{"formula": "Bi2Br4ICl", "sg": "Cm", "xc": "r2SCAN+D3(BJ)", "energy of formation [eV per atom]": -1.02}
{"formula": "α-TiCl3", "sg": "R-3", "xc": "r2SCAN+rVV10", "largest spin moment on one atom [μB]": 0.896}
{"formula": "CoGd2Ge2", "sg": "C2/m", "case": "(20-1) slab, outermost layer Gd, subsurface GdGe", "xc": "DFT (r2SCAN)", "surface energy [J/m²]": 0.92}
{"formula": "CoNiP4O12", "sg": "C2/c", "xc": "r2SCAN+U", "largest spin moment within a sphere [μB]": 2.64, "best other order less best altermagnet [meV per magnetic atom]": -1.0}